Computed values

Task: estimate the r2SCAN + SOC result for LiRb2PBr6 (Fm-3m).
Answer: valence-band spin splitting 0.00 meV, valence-band spin-splitting constant 0.00 eV Å, spin splitting of the conduction band 0.00 meV and k-linear conduction-band spin-splitting coefficient 0.00 eV Å

Q: What does r2SCAN+rVV10 give for the Ga (010)/RhSi (110) (FeSi structure) interface?
A: The work of separation W_sep is 2.08 J/m2, the work of adhesion (limited to the metal's work of cohesion) is 2.08 J/m2, the θ_c is 55 degrees and the interfacial distance is 1.48 Å.